Calculated properties

[DFT (r2SCAN)] N₄Nb₂Ni in Fd3̄m, no. 227: magnetic moment = 0.00 μB/formula unit
[DFT (r2SCAN)] Hf5Si3 in P63/mcm: total spin moment = 0.00 μB/formula unit
[DFT (r2SCAN)] Ga₅IrU in P4/mmm, no. 123: magnetic moment per formula unit = 0.00 μB
[r²SCAN+rVV10] NaTaO3 in Imma: magnetic moment per formula unit = 0.00 μB
[r²SCAN+U] F₁₅Tc₂V₃ in C2, no. 5: magnetic moment per formula unit = 2.0 μB
[DFT-PBE] RuNbO4 in Cmmm: total spin moment = 0.00 μB per formula unit
[DFT (r2SCAN)] GdCuO2 in P63/mmc (remark: other calculations of this phase find no net moment): total magnetic moment per formula unit = 7.0 μB
[vdW-DF] O₄TiV in Pmn2₁, no. 31: total magnetic moment = 1.00 μB per formula unit
[r²SCAN+U] BMnO₃ in C2/c, no. 15: net magnetic moment per f.u. = 4.0 μB
[DFT (LDA)] Ga₆La₂Mn in Fm3̄m, no. 225: total spin moment = 2.23 μB per formula unit
[DFT (r2SCAN)] Al2TaO5 in P21/c: net magnetic moment per f.u. = 0.00 μB
[DFT (r2SCAN)] orthorhombic CdP₂: magnetic moment per formula unit = 0.00 μB